Calculated properties

At the DFT (r2SCAN) level, ScNiRhGe3 (I4/mmm) shows an energy above the hull (EAH) of 33 meV/atom, a cohesive energy per atom of 4.90 eV/atom, an electronic density of states at the Fermi level N(E$_{F}$) of 0.37 per eV per atom, an unenhanced Sommerfeld coefficient γ of 5.28 mJ/(mol K²) and a theoretical density of 7.26 g/cm^3.
At the PBEsol+DMFT level, trigonal Nb2 S1 Se1 Te2 (No. 156) (P3m1 ordering, 31% unlike pairs) shows an electronic heat capacity coefficient of 22.932 mJ/(mol K²).
At the DFT (r2SCAN) level, Mo$_{3}$W$_{4}$ (I4/mmm, #139) shows an energy above the hull (EAH) of 6 meV/atom, a cohesive energy per atom of 6.97 eV/atom, an electronic density of states at the Fermi level N(E$_{F}$) of 0.48 per eV per atom, an unenhanced Sommerfeld coefficient γ of 7.98 mJ/(mol K²), a theoretical density of 15.35 g/cm^3 and a SOC-corrected formation energy of 0.008 eV/atom.
At the DFT (r2SCAN) level, Cr$_{8}$NiCu$_{3}$S$_{16}$ (R3m, #160) shows an energy above the hull (EAH) of 2 meV/atom, a cohesive energy per atom of 4.16 eV/atom, an electronic density of states at the Fermi level N(E$_{F}$) of 0.36 per eV per atom, an unenhanced Sommerfeld coefficient γ of 24.1 mJ/(mol K²) and a theoretical density of 4.12 g/cm^3.
According to r²SCAN+U, harmonic, at constant volume, delafossite AlCuO$_{2}$ (R$\bar{3}$m, #166) (element: Cu) has a C$_{V}$ at 298 K (harmonic, r²SCAN+U) of 70.0 J/(mol K).
At the DFT (r2SCAN) level, NiRh4AuGa2 (P4/mmm) shows an energy above the hull (EAH) of 102 meV/atom, a cohesive energy per atom of 4.74 eV/atom, an electronic density of states at the Fermi level N(E$_{F}$) of 0.65 per eV per atom, an unenhanced Sommerfeld coefficient γ of 12.32 mJ/(mol K²), a theoretical density of 12.04 g/cm^3 and a SOC-corrected formation energy of -0.306 eV/atom.
According to DFT (r2SCAN), ULi$_{2}$O$_{4}$ (Pnma, #62) has a vibrational entropy at 50 K of 9.1 J/(mol K), a vibrational entropy at 100 K of 33.6 J/(mol K), a vibrational entropy at 200 K of 90.3 J/(mol K), a vibrational entropy at 298 K of 139.3 J/(mol K), a vibrational entropy at 600 K of 245.7 J/(mol K) and a vibrational entropy at 1000 K of 331.1 J/(mol K).
At the DFT (r2SCAN) level, Mg2Zn (P-62m) shows an energy above the hull (EAH) of 12 meV/atom, a cohesive energy per atom of 1.70 eV/atom, an electronic density of states at the Fermi level N(E$_{F}$) of 0.28 per eV per atom, an unenhanced Sommerfeld coefficient γ of 1.98 mJ/(mol K²) and a theoretical density of 3.31 g/cm^3.
According to r²SCAN+U, Bi2NiAlO6 (R3) has a vibrational entropy at 50 K of 18 J/(mol K), a vibrational entropy at 100 K of 57 J/(mol K), a vibrational entropy at 200 K of 141 J/(mol K), a vibrational entropy at 298 K of 213 J/(mol K), a vibrational entropy at 600 K of 367 J/(mol K) and a vibrational entropy at 1000 K of 490 J/(mol K).
According to PBEsol+DMFT, NiSrSi$_{2}$ (Cmcm, #63) has an electronic heat capacity coefficient of 4.536 mJ/(mol K²).
According to DFT (r2SCAN), ScMg2In (Amm2) has an energy above the hull (EAH) of 55 meV/atom, a cohesive energy per atom of 2.71 eV/atom, an electronic density of states at the Fermi level N(E$_{F}$) of 0.50 per eV per atom, an unenhanced Sommerfeld coefficient γ of 4.72 mJ/(mol K²) and a theoretical density of 3.91 g/cm^3.
At the DFT (r2SCAN) level, NbFe2Pt3 (P4/mmm) shows an energy above the hull (EAH) of 50 meV/atom, a cohesive energy per atom of 5.93 eV/atom, an electronic density of states at the Fermi level N(E$_{F}$) of 0.46 per eV per atom, an unenhanced Sommerfeld coefficient γ of 6.54 mJ/(mol K²), a theoretical density of 14.9 g/cm^3 and a SOC-corrected formation energy of -0.450 eV/atom.